Calculated properties

* ScCuBaTe3 (Cmcm), temperature: 190: self-consistent phonons (a learned potential corrected by r2SCAN, on DFT's structure as the potential relaxed it when warm) vibrational entropy at 190 K by SCPH in a potential corrected to r2SCAN 199.2 J/(mol K), temperature above which the structure is dynamically stable by SCPH with a machine-learning potential corrected to r2SCAN 0.0 K